Computed values

When TiNH (F-43m, cubic) (on the lattice of ZrNH) is calculated with r2SCAN, the lowest Γ-point phonon frequency excluding acoustic modes (imaginary reported as negative) is -306.5 cm⁻¹.
When MgHgS2 (C2/m) is calculated with PBEsol, the lowest Γ-point phonon frequency excluding acoustic modes (imaginary reported as negative) is 26.53 cm⁻¹, the mean electronic dielectric constant ε∞ is 6.768, the average lattice thermal conductivity at 300 K is 3.360 W/(m K), the isotropic average of the lattice thermal conductivity tensor at 300 K in the absence of isotopic disorder is 3.383 W/(m K) and the n∞ (orientational average) is 2.602.
When C7H12Cl6N6O6 (C2, monoclinic) (at 2 GPa) is calculated with rVV10, the lowest Γ-point phonon frequency excluding acoustic modes (imaginary reported as negative) is 55.80 cm⁻¹.
When PtPd2Ga (P4/mmm, tetragonal) is calculated with HSE06, the lowest Γ-point phonon frequency excluding acoustic modes (imaginary reported as negative) is 96.16 cm⁻¹.
When W3Ta (Pmm2, orthorhombic) is calculated with EAM (force field), the lowest Γ-point phonon frequency excluding acoustic modes (imaginary reported as negative) is 98.72 cm⁻¹.
When Ta2Nb2AsN3 (Pmm2, orthorhombic) (+0.8% biaxial strain in the (001) plane) is calculated with MACE-MPA-0 (machine-learned potential) (remark: doubtful: it relaxed to a cell whose proportions differ from the given one's by over 8%), the lowest Γ-point phonon frequency excluding acoustic modes (imaginary reported as negative) is 58.53 cm⁻¹.
We ran r2SCAN+D3(BJ)-ATM on potassium metagallate (P6_3/mmc, hexagonal) and found that its lowest Γ-point phonon frequency excluding acoustic modes (imaginary reported as negative) is 70.16 cm⁻¹, its mean electronic dielectric constant ε∞ is 3.479, its n∞ (orientational average) is 1.865 and its signed birefringence (nε − nω) is -0.096.
When Sr2PbS4 (P2_1/m, monoclinic) is calculated with PBEsol, the lowest Γ-point phonon frequency excluding acoustic modes (imaginary reported as negative) is -84.23 cm⁻¹.